Calculated properties

Crystal, Symmetry, Method, Isotropically averaged refractive index n(λ → ∞), Δn (ne − no)
MgB2GeO6, "R-3, #148", DFT (PBEsol), 1.837, -0.147